When Zr₃CSbN [P3̄m1] is calculated with DFT (r2SCAN), the atomic volume is 15.9 A^3/atom.
When Sm₃CuSiS₇ [P6₃] is calculated with DFT (r2SCAN), the main Raman peak position is 399 cm⁻¹, the % of total integrated Raman intensity in the dominant peak is 27, the differential Raman cross section per unit volume of the strongest line is 390 ×10⁻⁹ per cm per sr, the total Raman efficiency S_tot is 1500 ×10⁻⁹ per cm per sr and the ⟨ε_∞⟩ is 6.85.
When Fe2P2O7 [P-1] is calculated with r²SCAN+U, the theoretical bandgap energy is 3.49 eV.
When Ca₃Al₃SbSi₂O₁₄ [P321] is calculated with DFT (r2SCAN), the specific heat (300 K) is 0.657 J g⁻¹ K⁻¹.
We ran DFT (r2SCAN) on Zr₄PdSi [P4/mcc] and found that its calculated density is 6.97 g/cm^3, its E_compound − E_competing phases is 32 meV per atom, its cohesive energy per atom is 5.88 eV atom⁻¹ and its DOS(E_F) is 0.64 per eV per atom.
When the (111) surface of magnesium cobalt sulfide [Fd3̄m] (a half layer of Co termination above Mg, from the bulk band edges) is calculated with DFT (r2SCAN), the surface electron affinity is 3.25 eV.
We ran PBEsol+D3(BJ) on Ba₄Ge₂SeS₇ [P1] (remark: doubtful) and found that its harmonic mean of the directional hole effective masses is 0.563 m_e.
We ran r²SCAN+rVV10 on Co₂Ni₂PtAl₅ [P2/m] and found that its density of electronic states g(E) within roughly 0.2 eV on either side of the Fermi level is 0.523 states/eV per atom.
When Ca₃MnC [Pmmm] is calculated with DFT (r2SCAN), the calculated density is 2.22 g/cm^3, the E_compound − E_competing phases is 85 meV per atom, the cohesive energy per atom is 3.43 eV atom⁻¹ and the DOS(E_F) is 0.64 per eV per atom.
When Fm-3m Ir(110) on Ia-3 Sc2O3(110) is calculated with r²SCAN+rVV10 (remark: this method failed a lab check: work of separation), the work per unit area to separate the interface into two free surfaces is 2.02 J/m².
When Mg6NiPt5 [Cmmm] is calculated with DFT (r2SCAN) (remark: metallic, and in good metals electrons carry most of the heat), the B/G ratio is 2.08, the P-wave velocity V_P is 4.46 km s⁻¹, the v_t is 2.41 km s⁻¹, the average speed of sound is 2.69 km s⁻¹, the Debye temperature (Θ_D) is 323 K and the amorphous limit of the lattice thermal conductivity is 0.84 W m⁻¹ K⁻¹.
We ran DFT (r2SCAN) on LaMg₃Ga₂ [C2/m] and found that its lightness (L*) is 82, its CIELAB a* is 0.00, its CIELAB yellow-blue coordinate b* is 0.00 and its chroma in the CIE L*a*b* colour space is 0.00.
When BaRuAsF [P4/nmm] is calculated with DFT (r2SCAN), the average Bader charge of Ba is 1.55 e, the average Bader charge of Ru is -0.18 e, the average Bader charge of As is -0.51 e and the average Bader charge of F is -0.86 e.
We ran r²SCAN+rVV10 on Cs₄U(SCN)₈ [P4/n] and found that its elastic modulus c11 is 18.7 GPa, its elastic modulus c12 is 4.3 GPa, its elastic modulus c13 is 7.2 GPa, its elastic modulus c33 is 18.1 GPa, its elastic modulus c44 is 3.4 GPa and its elastic modulus c66 is 4.0 GPa.
We ran DFT (r2SCAN) on RbKHgO₂ [I4mm] and found that its E_f is -1.17 eV atom⁻¹.
We ran hybrid DFT (HSE06) on mobile electrons in DyMgIn [P6̄2m] and found that its S at carrier concentration 1e+18 cm⁻³ and T = 600 K is -21 μV/K, its S at carrier concentration 1e+19 cm⁻³ and T = 600 K is -21 μV/K, its S at carrier concentration 1e+20 cm⁻³ and T = 600 K is -21 μV/K and its S at carrier concentration 1e+21 cm⁻³ and T = 600 K is -23 μV/K.
We ran DFT (r2SCAN) on PdPtAgB [R3m] and found that its theoretical bandgap energy is 0.00 eV.
We ran DFT (r2SCAN) on Pt2CuSn4 [R-3m] and found that its product of resistivity and electron mean free path along the least favourable axis is 23.7 ×10⁻¹⁶ Ω m².
When amorphous Te₀.₆₃As₀.₁₇Ge₀.₁₅Sb₀.₀₅ is calculated with r²SCAN+rVV10 (remark: a learned potential made the glass), the specific heat capacity in the harmonic approximation at 100 K is 0.179 J g⁻¹ K⁻¹, the specific heat capacity in the harmonic approximation at 150 K is 0.202 J g⁻¹ K⁻¹, the specific heat capacity in the harmonic approximation at 200 K is 0.212 J g⁻¹ K⁻¹, the specific heat capacity in the harmonic approximation at 250 K is 0.217 J g⁻¹ K⁻¹, the specific heat capacity in the harmonic approximation at 300 K is 0.220 J g⁻¹ K⁻¹ and the specific heat capacity in the harmonic approximation at 400 K is 0.223 J g⁻¹ K⁻¹.
When K₂DyTmTe₄ [P2/m] is calculated with r²SCAN+rVV10, the electron effective mass is 0.50 m_e.
We ran DFT (r2SCAN) on Na2InAlSn4 [P21] (temperature: 300) and found that its maximum directional lattice thermal conductivity at 300 K from the Boltzmann transport equation with r2SCAN is 1.14 W m⁻¹ K⁻¹, its r2SCAN-BTE orientationally averaged lattice thermal conductivity at 300 K in the isotopically pure limit is 1.02 W m⁻¹ K⁻¹, its relative weight of four-phonon processes in the scattering of heat-conducting phonons at 300 K (r2SCAN Boltzmann transport) is 10.1 %, its phonon mean-free-path at a normalised accumulated thermal conductivity of 0.5 at 300 K (Peierls–Boltzmann equation, r²SCAN) is 41.7 nm, its BTE-calculated LTC along the a axis at 300 K using r2SCAN is 1.01 W m⁻¹ K⁻¹ and its lattice thermal cond. κ_latt ∥ b (T = 300 K, r2SCAN, Boltzmann eq.) is 0.91 W m⁻¹ K⁻¹.
We ran DFT (r2SCAN) on KCo₂Te₂ [Cmmm] and found that its site magnetic moment (max.) is 2.03 μB, its magnetic polarization J is 0.00 T and its E(lowest non-FM order) − E(FM) is -41 meV per magnetic atom.
We ran DFT (r2SCAN) on Ta₂FeCo [Amm2] and found that its magnetic polarization J is 0.023 T and its degree of spin polarisation at the Fermi energy is 2 %.
We ran r²SCAN+rVV10 on Cd₃AsCl₃ [Pnma] and found that its average Bader charge of Cd is 0.88 e, its average Bader charge of As is -0.64 e and its average Bader charge of Cl is -0.67 e.
We ran DFT (r2SCAN) on triiron aluminide [P2/m] and found that its imaginary dielectric function ε_2 (interband only) at 3 eV is 13 and its imaginary dielectric function ε_2 (interband only) at 5 eV is 6.6.
When MnNi₅ [P6̄2m] is calculated with DFT (r2SCAN), the Re ε_r at 633 nm wavelength is -11 and the imaginary part of the relative permittivity at 633 nm is 22.
When Pb₅SeTe₄ [C2/m] (+1% biaxial strain in the (010) plane) is calculated with hybrid DFT (HSE06), the theoretical bandgap energy is 1.03 eV.
We ran DFT (r2SCAN) on the (112̄6) surface of LaMg₂Ni₉ [R3̄m] and found that its vacuum work function is 3.82 eV.
When Dy on the Cd site (Dy_Cd) in CdZn₄O₅ [I4̄m2] (in the growth that favours it most) is calculated with r²SCAN with HSE06 band edges, the formation energy E_f of the defect with charge +1 for a Fermi level at the top of the valence band is -1.31 eV and the formation energy E_f of the defect with charge 0 for a Fermi level at the top of the valence band is 0.55 eV.
We ran DFT (r2SCAN) on Zr6AlSn [P4/mmm] and found that its product of resistivity and electron mean free path along the least favourable axis is 19.4 ×10⁻¹⁶ Ω m².
We ran DFT (r2SCAN) on amorphous Hf₀.₅₁La₀.₄₉O₁.₇₅ (remark: a learned potential made the glass) and found that its total dielectric constant (electronic + ionic) is 22.824.
We ran DFT (PBEsol) on MnCo₃Pd [Imm2] (-3.6% biaxial strain in the (010) plane, other dimensions held) (remark: doubtful) and found that its theoretical bandgap energy is 0.00 eV.